Computed values

## CaGeO3 perovskite (Pnma), interstitial Ge
DD-RSH-CAM results
remark: further charges may be stable
transition level (4+/2+) above E_v: 3.36 eV
transition level (4+/2+) below E_c: 1.81 eV
transition level (2+/0) above E_v: 4.35 eV
transition level (2+/0) below E_c: 0.82 eV